{"compound": "PtVO4", "space_group": "Cmmm", "system": "pair: Pt V", "method": "a learned potential, in random cells that it relaxed and DFT didn't", "ordering energy by a learned potential, in cells that it relaxed and DFT didn't [meV per atom]": 6}
{"compound": "Hf5N4Sc", "space_group": "C2/m, No. 12", "system": "pair: Hf Sc", "method": "a learned potential, in random cells that it relaxed and DFT didn't", "ordering energy by a learned potential, in cells that it relaxed and DFT didn't [meV per atom]": 16}